Calculated properties

Sc4Co3Cu [P4/mmm] by DFT (r2SCAN) -> Curie transition temperature 556 K, mean-field ordering temperature 698 K, paramagnetic Curie–Weiss temperature 698 K
monoclinic VBiO3F [P21/c] by r2SCAN+U -> Curie transition temperature 7.1 K, mean-field ordering temperature 18 K, paramagnetic Curie–Weiss temperature 18 K, width of the magnon spectrum 17 meV, quadratic spin-wave dispersion coefficient 15 meV Å², exchange stiffness parameter 0.08 pJ/m
orthorhombic Pt4NiV [Cmmm] by DFT (r2SCAN) -> Curie transition temperature 147 K, mean-field ordering temperature 167 K, paramagnetic Curie–Weiss temperature 167 K, width of the magnon spectrum 137 meV
tetragonal HfMn2Se4 [P4122] by DFT (r2SCAN) -> Curie transition temperature 138 K, width of the magnon spectrum 26 meV
orthorhombic NiSrF5 [P212121] by r2SCAN+U -> Curie transition temperature 21 K, mean-field ordering temperature 41 K, paramagnetic Curie–Weiss temperature 41 K, width of the magnon spectrum 40 meV, quadratic spin-wave dispersion coefficient 42 meV Å², exchange stiffness parameter 0.19 pJ/m
FeNiGa2 [P4/mmm] by DFT (r2SCAN) -> Curie transition temperature 812 K, mean-field ordering temperature 1350 K, paramagnetic Curie–Weiss temperature 1350 K, width of the magnon spectrum 683 meV
A-site-ordered perovskite Ru4Cu3LaO12 by DFT (r2SCAN) -> Curie transition temperature 279 K, mean-field ordering temperature 413 K, paramagnetic Curie–Weiss temperature 130 K, width of the magnon spectrum 396 meV
yttrium iron garnet (Fe5Y3O12) by DFT (r2SCAN) -> Curie transition temperature 581 K, mean-field ordering temperature 921 K, paramagnetic Curie–Weiss temperature -1040 K, quadratic spin-wave dispersion coefficient 833 meV Å², exchange stiffness parameter 7.0 pJ/m; vs expt.: Curie temperature 560 K (garnet); Fe5Y3O12 (amorphous): Curie-Weiss temperature -523 K (flash evaporated, susceptibility)
trigonal WVCrO6 [P-31c] by r2SCAN+U -> Curie transition temperature 53 K, mean-field ordering temperature 74 K, paramagnetic Curie–Weiss temperature 64 K, width of the magnon spectrum 34 meV, quadratic spin-wave dispersion coefficient 33 meV Å², exchange stiffness parameter 0.70 pJ/m
trigonal Na3SrB2O6 [P-3m1] by DFT (r2SCAN) -> Curie transition temperature 44 K
orthorhombic Co5V [Cmmm] by DFT (r2SCAN) -> Curie transition temperature 1170 K, mean-field ordering temperature 1500 K, width of the magnon spectrum 703 meV
hexagonal Zr3Hf2Sb3 [P63/mcm] by DFT (r2SCAN) -> Curie transition temperature 95 K, mean-field ordering temperature 130 K, paramagnetic Curie–Weiss temperature 130 K, width of the magnon spectrum 210 meV
monoclinic Co6Zn4MgO16 [Cm] by r2SCAN+U -> Curie transition temperature 18 K, mean-field ordering temperature 99 K, paramagnetic Curie–Weiss temperature 86 K, width of the magnon spectrum 83 meV
triclinic V2MgO2F6 [P1] by r2SCAN+U -> Curie transition temperature 23 K, mean-field ordering temperature 177 K, paramagnetic Curie–Weiss temperature 177 K, width of the magnon spectrum 178 meV
L12 La3In [Pm-3m] by DFT (r2SCAN) -> Curie transition temperature 89 K, mean-field ordering temperature 122 K, paramagnetic Curie–Weiss temperature 122 K, width of the magnon spectrum 353 meV
Ni2HfGeO6 [R3] by r2SCAN+U -> Curie transition temperature 23 K, mean-field ordering temperature 37 K, paramagnetic Curie–Weiss temperature -38 K, width of the magnon spectrum 9.8 meV